At the B1WC level, Sc4Te5Se (C2) (remark: doubtful: it includes the strain energy of another functional's geometry) shows an energy of mixing from Sc2Te3 and Sc2Se3 in the R-3c structure of 12.76 meV/atom.